Calculated properties

We ran r2SCAN meta-GGA on forsterite (Mg2SiO4) in Pnma and found that its energy above hull is 0.0 meV/atom, its cohesive energy is 5.86 eV/atom and its density is 3.23 g/cm³. Experiment gives Mg2SiO4 (Pnma) a density of 3.21 g/cm³ (olivine).

When Ba2YTaS6 in Fm-3m is calculated with r²SCAN+rVV10, the energy above hull is 76 meV/atom, the cohesive energy is 5.56 eV/atom, the density is 4.79 g/cm³ and the formation energy with spin-orbit coupling is -1.995 eV/atom.

When C6H9ClN2O6S in P21 is calculated with r²SCAN+rVV10, the energy above hull is 514 meV/atom, the cohesive energy is 4.22 eV/atom and the density is 1.89 g/cm³.

When Rb3Rh2H9 in P63/mmc is calculated with r2SCAN meta-GGA, the energy above hull is 0.0 meV/atom, the cohesive energy is 2.79 eV/atom and the density is 3.43 g/cm³.